Simulation summary

TaS₄ in No. 15 / r2SCAN with spin–orbit coupling / bandgap (r2SCAN, SOC included) 0.67 eV
Be₂SeS in No. 122 / r2SCAN with spin–orbit coupling / bandgap (r2SCAN, SOC included) 3.19 eV
AgIn3Se5 in P1 / r2SCAN with spin–orbit coupling / bandgap (r2SCAN, SOC included) 0.86 eV
SrMgSn(PO₄)₂ in No. 2 / r2SCAN with spin–orbit coupling / bandgap (r2SCAN, SOC included) 3.95 eV
Nb₂Pt₃S₈ in No. 55 / r2SCAN with spin–orbit coupling / bandgap (r2SCAN, SOC included) 0.55 eV
CaCd₃(CO₃)₄ in No. 155 / r2SCAN with spin–orbit coupling / bandgap (r2SCAN, SOC included) 3.77 eV
CsPb₂BiBr₈ in No. 10 / r2SCAN with spin–orbit coupling / bandgap (r2SCAN, SOC included) 1.78 eV
KCaIBr₂ in No. 63 / r2SCAN with spin–orbit coupling / bandgap (r2SCAN, SOC included) 4.12 eV
Li2SrHgF8 in P-1 / r2SCAN with spin–orbit coupling / bandgap (r2SCAN, SOC included) 0.62 eV
LiInSi₂O₆ pyroxene / r2SCAN with spin–orbit coupling / bandgap (r2SCAN, SOC included) 4.58 eV
Rb₂IBr in No. 166 / r2SCAN with spin–orbit coupling / bandgap (r2SCAN, SOC included) 4.14 eV
C8H16Cl2N4O2 in P21 / r2SCAN with spin–orbit coupling / bandgap (r2SCAN, SOC included) 3.72 eV